Simulation summary

$\mathrm{Ni_{Ti}}$ in PbTiO$_{3}$ (lead titanium oxide) in C2/c, No. 15 (site 4e at 0 0.7 0.25) was studied in r2SCAN with HSE06 band edges (remark: further charges may be stable), where its number of unpaired electrons in the -4 charge state equals 0.00.
Ba2TmRuO6 in Fm-3m was studied in r²SCAN (remark: without LO-TO splitting), where its highest-frequency Γ mode without LO–TO splitting equals 775 cm⁻¹.
Within PBEsol, Al$_{8}$NP$_{7}$ in P$\bar{4}$m2, No. 115 is found to have a transverse elastic wave velocity in the polycrystal of 4.493 km/s and a Debye temperature derived from elastic moduli of 559.9 K.
A (1 0 0)-oriented surface of BiF$_{3}$ (bismuth(III) fluoride) in Pnma, No. 62 (9.8 Å film) was studied in vdW-DF3-opt1, where its E$_{vac}$ − E$_{VBM}$ equals 7.82 eV.
Within r2SCAN+rVV10, CsEr$_{6}$CI$_{12}$ in R$\bar{3}$, No. 148 is found to have a stiffness matrix element C$_{11}$ of 41.0 GPa, a stiffness matrix element C$_{12}$ of 11.4 GPa, a stiffness matrix element C$_{13}$ of 13.6 GPa, a stiffness matrix element C$_{33}$ of 47.2 GPa, a stiffness matrix element C$_{44}$ of 17.2 GPa and a stiffness matrix element C$_{14}$ of 1.5 GPa.
Within HSE06, $\mathrm{Ni_{Ba}}$ in rhombohedral barium titanium oxide in R3m, No. 160 is found to have a zero-phonon line energy E$_{ZPL}$ for capture of an electron by the defect with charge +1 of 2.70 eV, a relaxation energy for electron capture in charge state +1 of 1.49 eV, an average phonon energy for electron capture in charge state +1 of 70 meV, a lower bound on the Huang–Rhys factor S for electron capture in charge state +1 of 21.3, a classical electron capture barrier ΔE$_{b}$ (initial charge +1) of 0.25 eV and a luminescence peak if a centre of charge +1 captures an electron radiatively of 1.22 eV.
Within r²SCAN, Y$_{4}$ScZn$_{5}$ in P4/mmm, No. 123 is found to have a g(E$_{F}$) of 0.90 per eV per atom.
Ca$_{3}$Ga in P4$_{2}$/n, No. 86 was studied in r²SCAN, where its gallium site moment equals -0.03 μ_B.
A (0 0 1)-oriented surface of Ba$_{4}$B$_{2}$ON$_{4}$ in Cmce, No. 64 (outermost layer Ba, subsurface 2 N) was studied in r²SCAN, where its occupied surface-state energy referenced to the valence band top equals 0.23 eV, its depth of empty surface states below the conduction band minimum equals 0.49 eV and its mean tensile surface stress (τ$_{11}$ + τ$_{22}$)/2 equals -0.7 N/m.
Within r²SCAN, HfCrAl4 in Pmma is found to have an absolute local spin moment on Cr including SOC of 1.90 μ_B.
Pm on Cu's site in CuBSe2 in Pna21 (in the growth that favours it most) was studied in r2SCAN with HSE06 band edges, where its formation energy at the VBM for charge state +2 equals 2.71 eV, its formation energy at the VBM for charge state +1 equals 3.88 eV, its formation energy at the VBM for charge state 0 equals 5.37 eV and its formation energy at the VBM for charge state -1 equals 6.92 eV.
Within r2SCAN with HSE06 band edges, $\mathrm{Sc_{i}}$ in 2H-copper scandium oxide in P6$_{3}$/mmc, No. 194 (in the growth that favours it most) (remark: further charges may be stable) is found to have a formation energy at the VBM for charge state -3 of 16.38 eV.
Ta$_{2}$NiRu$_{5}$B$_{2}$ in P4/mbm, No. 127 was studied in r²SCAN, where its V/N equals 12.5 Å³ per atom.
Within rVV10, NbW$_{2}$Se$_{2}$Te$_{4}$ in P3m1, No. 156 is found to have a DOS near E$_{F}$ (about ±0.2 eV) of 0.517 states/eV per atom.
Within r2SCAN+rVV10, Cs$_{3}$CePm$_{2}$S$_{6}$ in C2/m, No. 12 is found to have a V/N of 30.7 Å³ per atom.
Within r²SCAN, Mg$_{4}$NiRh$_{6}$As$_{6}$ in P4$_{2}$/mmc, No. 131 is found to have a ΔH$_{f}$ of -0.66 eV/atom.
Conduction-band electrons in Ba$_{3}$GeO$_{5}$ in P$\bar{4}$3m, No. 215 was studied in HSE06 + spin-orbit coupling, where its maximum PF/τ at 300 K equals 2.7 ×10¹⁰ W/(m K² s), its maximum PF/τ at 600 K equals 7.3 ×10¹⁰ W/(m K² s) and its maximum PF/τ at 900 K equals 13 ×10¹⁰ W/(m K² s).
A (1 0 0)-oriented surface of NaCl-type lanthanum monoantimonide (outermost layer LaSb, subsurface LaSb) was studied in r2SCAN+rVV10, where its surface energy equals 0.68 J/m².
ordered KTa$_{0.5}$Nb$_{0.5}$O$_{3}$ in P4mm, No. 99 was studied in r2SCAN shifted to the HSE06 gap, where its refractive index at 589 nm (E ⊥ c) equals 2.24 and its refractive index for 589 nm light polarised parallel to the c-axis equals 2.17. Experiment gives KTa0.5Nb0.5O3 (alloy) a refractive index of 2.275 (film, at 488 nm). Experiment gives KTa0.5Nb0.5O3 (alloy, tetragonal perovskite, P4mm) a refractive index of 2.258 (at 632.8 nm, in the basal plane, 298 K, epitaxial film on (001) MgO, prism coupling).
Within r²SCAN, SrScPt2Al in I-4m2 is found to have an interband imaginary permittivity ε″ at 3 eV of 9.0 and an interband imaginary permittivity ε″ at 5 eV of 5.4.
Within HSE06, a (1 0 0)-oriented surface of Mn$_{2}$Sn$_{3}$O$_{8}$ in C2/m, No. 12 (outermost layer Mn, subsurface 2 O, from the bulk band edges) is found to have an E$_{vac}$ − E$_{CBM}$ of 3.56 eV.
LuFeB4 in Pbam was studied in r2SCAN+DMFT at 600 K with a fixed double counting, paramagnetic, where its DMFT bandgap E$_{g}$ in the PM phase equals 0.0 eV, its mass enhancement m*/m from DFT+DMFT equals 1.26, its coefficient of the T-linear electronic heat capacity per formula unit in DMFT equals 4.1 mJ/(mol K²), its maximum DMFT instantaneous local moment √⟨m_z²⟩ equals 1.63 μ_B and its largest PM-state long-lived site magnetic moment along one axis calculated with DMFT equals 0.19 μ_B.
Within r²SCAN, PdAu2Bi in P4/mmm is found to have a Bi NQCC (absolute value) of 407 MHz and a highest Bi NQR frequency of 67.9 MHz.
Nb$_{5}$Ir$_{4}$Ga in P4/mmm, No. 123 was studied in r²SCAN, where its R at λ = 450 nm equals 58 %, its R at λ = 550 nm equals 57 %, its R at λ = 633 nm equals 55 % and its R at λ = 650 nm equals 54 %.
Within r²SCAN, Mg2SnGeN4 in Pmn21 is found to have a single-axis rms displacement u$_{rms}$ (Mg, 0 K) of 0.049 Å, a single-axis rms displacement u$_{rms}$ (Sn, 0 K) of 0.031 Å, a single-axis rms displacement u$_{rms}$ (Ge, 0 K) of 0.033 Å and a single-axis rms displacement u$_{rms}$ (N, 0 K) of 0.051 Å.
Within r²SCAN, Sc$_{4}$Rh$_{5}$Ga in P4/mmm, No. 123 is found to have a L* (CIELAB colour) of 73, an a* of 3, a CIELAB b* (+ yellow, − blue) of 14 and a C* value in CIELAB color space of 15.
Within r²SCAN, SrPd$_{2}$Pb$_{2}$ in P4/nmm, No. 129 is found to have a ΔH$_{f}$ of -0.55 eV/atom.
Within r²SCAN, Na2Mn(NH2)4 in P21/c is found to have a shear modulus of 12.0 GPa, a Young modulus of 30.0 GPa, a Poisson coefficient of 0.25, a calculated density of 1.96 g/cm^3, a bulk modulus (K) of 19.8 GPa and an elastic anisotropy index Aᵁ of 0.19. In the lab, Na2Mn(NH2)4 (P21/c) shows a density of 1.86 g/cm³ (single crystal, monoclinic, direct density measurement).
Pt3In7 in Im-3m was studied in r²SCAN, where its maximum phonon energy equals 24 meV.
Within r²SCAN, MgMoNi$_{14}$ in P4/mmm, No. 123 is found to have a Mo 4d PDOS at E$_{F}$ (states/eV/Mo atom) of 0.81 and a Ni 3d PDOS at E$_{F}$ (states/eV/Ni atom) of 0.96.
VMo$_{4}$Si$_{3}$ in I4/mcm, No. 140 was studied in r²SCAN, where its mean V Bader volume equals 10.1 Å³, its mean Mo Bader volume equals 14.6 Å³ and its mean Si Bader volume equals 14.2 Å³.
Within r2SCAN+rVV10, kesterite CZGeS in I$\bar{4}$, No. 82 is found to have a V/N of 18.3 Å³ per atom.